CaPt₂In₇ (space group I4/mmm, No. 139) by r²SCAN => E above hull 67 meV atom⁻¹, crystal binding energy relative to isolated atoms 3.50 eV atom⁻¹, density of states at the Fermi energy 0.46 per eV per atom, bare Sommerfeld coefficient 10.9 mJ/(mol K²), ρ_calc 8.64 g/cm^3, SOC-corrected formation energy -0.468 eV atom⁻¹
MoCu₃Co₂ (space group P6̄m2, No. 187) by PBEsol+DMFT => coefficient of the T-linear term in the electronic heat capacity 84.54 mJ/(mol K²)
Mg₃Cu₃S₄Te₂ (space group P3m1, No. 156), under an applied pressure of 2 GPa by PBEsol+DMFT => coefficient of the T-linear term in the electronic heat capacity 16.38 mJ/(mol K²)
Ba₃P₄O₁₃ (space group P1̄, No. 2) by r²SCAN => phonon entropy at 50 K 48 J/(mol K), phonon entropy at 100 K 136 J/(mol K), phonon entropy at 200 K 288 J/(mol K), phonon entropy at 298 K 410 J/(mol K), phonon entropy at 600 K 680 J/(mol K), phonon entropy at 1000 K 912 J/(mol K)
Sc₈BiSb₅ (space group I4̄, No. 82) by r²SCAN => E above hull 25 meV atom⁻¹, crystal binding energy relative to isolated atoms 4.35 eV atom⁻¹, density of states at the Fermi energy 0.33 per eV per atom, bare Sommerfeld coefficient 10.9 mJ/(mol K²), ρ_calc 5.84 g/cm^3, SOC-corrected formation energy -0.969 eV atom⁻¹
VNi₅Rh₆ (space group Immm, No. 71) by r²SCAN => E above hull 51 meV atom⁻¹, crystal binding energy relative to isolated atoms 5.14 eV atom⁻¹, density of states at the Fermi energy 0.98 per eV per atom, bare Sommerfeld coefficient 27.7 mJ/(mol K²), ρ_calc 10.63 g/cm^3
K₂CdO₂ (space group Pbcn, No. 60) by r²SCAN => constant-volume heat capacity (Cv, 50 K) 36.0 J/(mol K), constant-volume heat capacity (Cv, 100 K) 71.0 J/(mol K), constant-volume heat capacity (Cv, 200 K) 102.0 J/(mol K), constant-volume heat capacity (Cv, 298 K) 113.0 J/(mol K), constant-volume heat capacity (Cv, 600 K) 121.5 J/(mol K), constant-volume heat capacity (Cv, 1000 K) 123.5 J/(mol K)
TaW₃NiSi₇ (space group Pmm2, No. 25) by PBEsol+DMFT => coefficient of the T-linear term in the electronic heat capacity 19.22 mJ/(mol K²)
Ba₂Mg₁₅Zn₂ (space group R3̄m, No. 166) by r²SCAN => E above hull 60 meV atom⁻¹, crystal binding energy relative to isolated atoms 1.76 eV atom⁻¹, density of states at the Fermi energy 0.48 per eV per atom, bare Sommerfeld coefficient 21.5 mJ/(mol K²), ρ_calc 2.64 g/cm^3
Pd7Te (space group Fm-3m) by r²SCAN => E above hull 40 meV atom⁻¹, crystal binding energy relative to isolated atoms 3.99 eV atom⁻¹, density of states at the Fermi energy 1.29 per eV per atom, bare Sommerfeld coefficient 24.32 mJ/(mol K²), ρ_calc 11.56 g/cm^3, SOC-corrected formation energy -0.112 eV atom⁻¹
KTl₂Sb (space group Cmcm, No. 63) by r2SCAN+rVV10 => E above hull 20 meV atom⁻¹, crystal binding energy relative to isolated atoms 2.37 eV atom⁻¹, density of states at the Fermi energy 0.19 per eV per atom, bare Sommerfeld coefficient 1.80 mJ/(mol K²), ρ_calc 7.01 g/cm^3, SOC-corrected formation energy -0.263 eV atom⁻¹
Y₄Mg₃Ru₂ (space group P2/m, No. 10) by r²SCAN => E above hull 58 meV atom⁻¹, crystal binding energy relative to isolated atoms 4.01 eV atom⁻¹, density of states at the Fermi energy 0.68 per eV per atom, bare Sommerfeld coefficient 14.40 mJ/(mol K²), ρ_calc 4.64 g/cm^3